First-principles data

Compound  Symmetry  Case  Method  Remark  Result  expt.
InSbTe3  R3m  -  HSE06+SOC  -  undoped Seebeck coefficient at 300 K in the density-of-states scattering model 69 uV/K; undoped Seebeck coefficient at 600 K in the density-of-states scattering model 76 uV/K; undoped Seebeck coefficient at 900 K in the density-of-states scattering model 53 uV/K  -
Na2ThSnS4  P2/m  -  PBEsol  -  calculated band gap 1.21 eV  -
PdCrSbO6  P42nm  -  r²SCAN+U shifted to the HSE06 gap  -  calculated E_onset − Eg 0.41 eV; threshold energy for direct absorption of 10 per micrometer 2.91 eV; α at 589 nm (direct transitions only) 0.00 per μm; theoretical maximum power conversion efficiency of a 0.5 μm thick solar cell from direct absorption 12.1 %  -
IrPt2Al3  Cmmm  -  LDA  -  density of states within about 0.2 eV of the Fermi energy 0.341 states/eV per atom  -
Ni6AlB3  Cmc21  -  r2SCAN  -  resistivity × MFP, worst axis 20.8 ×10⁻¹⁶ Ω m²  -
epsilon-tricobalt nitride  -  -  r2SCAN  -  density of states within about 0.2 eV of the Fermi energy 0.936 states/eV per atom; spin polarization around the Fermi energy -68.98 %; largest local spin magnetic moment μ_spin 1.312 μ_B  -
Ba5Ag6C32  P-3m1  -  r²SCAN+rVV10  -  atomic volume 14.6 Å³ per atom  -
MgCdZnTeSe2  Pm  -  WC  -  calculated band gap 0.87 eV  -
indium(III) arsenide  -  start: HSE06  G₀W₀@HSE06  -  minimum direct G0W0 band gap (HSE06 starting point) 0.64 eV; minimum direct gap minus fundamental gap (G0W0 on HSE06) 0.00 eV  band gap = 0.35 eV (300 K)
HfZn3AlGa2  C2/m  C2/m chemical order, 33% hetero-pairs  HSE06  doubtful: it includes the strain energy of another functional's geometry  configurational energy relative to the ordered C2/m structure containing 67% unlike pairs 2.628 meV/atom  -
BSi2Bi  I-42d  -  HSE06  doubtful: it includes the strain energy of another functional's geometry  enthalpy of formation 0.30 eV/atom  -
Y2Si3Ge3  Amm2  1/1 SL  HISS  -  atomic volume 19.5 Å³ per atom  -
As(0001)/MgGeP2(110) contact  -  -  r²SCAN+rVV10 with HSE06 band edges  this method failed a lab check: a barrier's change between two metals on one substrate  electron injection barrier 0.685 eV; hole injection barrier 1.40 eV  -
P63/m Si3N4(11-20) on P42/mnm TiO2(110)  -  -  r²SCAN+rVV10  -  work of separation per unit area 2.17 J m-2; smallest cross-interface atomic separation 1.65 Å; dipole-induced potential shift at the interface 1.51 eV  -
W2MoGeC4  P3m1  -  AM05  -  density of states within about 0.2 eV of the Fermi energy 0.523 states/eV per atom  -
TiFe5  F-43m  -  vdW-DF-cx  doubtful: it includes the strain energy of another functional's geometry  enthalpy of formation -0.11 eV/atom  -